Computed values

compound	symmetry	functional	result
tetragonal Co₂TaGe	I4/mmm	r²SCAN	cell volume (Z = 4) 206.7 Å³
A15 Zr₃Au	Pm3̄n	r2SCAN+rVV10	cell volume (Z = 2) 165.3 Å³; volume per atom 20.66 Å³
tetragonal MgLa₂GeO₆	P4/mmm	AM05	cell volume 115.7 Å³; number of atoms in the cell 10
monoclinic TaNbSb₂O₁₀	Pm	PET-MAD-S 1.6 (machine-learned potential)	cell volume 192.1 Å³; number of formula units Z 1
rhombohedral Pb₂BiTaO₆	R3̄	PBE	cell volume (hexagonal axes) 465.8 Å³; number of atoms in the cell 30; volume per atom 15.53 Å³
trigonal Sc₂InN₃	P3̄m1	PBEsol	cell volume 139.4 Å³; number of formula units Z 2
SrPd2Bi2	P4/nmm	r²SCAN	cell volume 256.0 Å³; number of atoms in the cell 10
trigonal Na₁₁Zr₂₄N₃₆	P3̄1m	r²SCAN	cell volume 934.4 Å³; number of formula units Z 1; volume per atom 13.16 Å³
orthorhombic Ba₃BiN₂	Cmcm	r2SCAN+rVV10	cell volume 731.8 Å³; number of formula units Z 4; volume per atom 30.49 Å³
tetragonal MgZrIrRh	P4̄2m	PBEsol	cell volume (Z = 4) 255.7 Å³
cubic K₃SbCl₆	Fm3̄m	PET-OMat-S+D3(BJ) (machine-learned potential)	cell volume 1358 Å³; number of atoms in the cell 40
monoclinic GaAl₂P₃	Cm	GFN1-xTB (tight binding)	cell volume 522.1 Å³; number of atoms in the cell 24
orthorhombic SrPtO₃	Pbca	r²SCAN	cell volume (Z = 8) 558.4 Å³; volume per atom 13.96 Å³
monoclinic LaY₂Ni₄Zn₂	C2/m	r²SCAN	cell volume 325.8 Å³; number of formula units Z 2; volume per atom 18.10 Å³
cubic K2SiF6	Fm-3m	r²SCAN	cell volume 515.2 Å³; number of formula units Z 4
hexagonal Hf₆Hg₂Se	P6̄2m	r²SCAN	cell volume 186.8 Å³; number of atoms in the cell 9
tetragonal Pb₅S₂Se₂Te	I4mm	PET-MAD-S 1.6 (machine-learned potential)	cell volume 595.5 Å³; number of atoms in the cell 20
Heusler Ni2TiGa	Fm-3m	HSEsol	cell volume (Z = 4) 193.1 Å³
orthorhombic BaFeO₂	Fmm2	r2SCAN+U	cell volume 1072 Å³; number of formula units Z 16; volume per atom 16.75 Å³
Ta2MoLi	Fm-3m	PBE	cell volume 262.7 Å³; number of formula units Z 4; volume per atom 16.42 Å³
CdTe	Cmc21	PET-OMAD-S (machine-learned potential)	cell volume 274.2 Å³; number of formula units Z 4
Gd2OsO7	Cmcm	r²SCAN	cell volume 632.8 Å³; number of formula units Z 4
monoclinic HfZrTaNbGe₂	C2/c	HSE06	cell volume 441.0 Å³; number of formula units Z 4
cubic AlYAu₂	Fm3̄m	WC	cell volume 307.0 Å³; number of formula units Z 4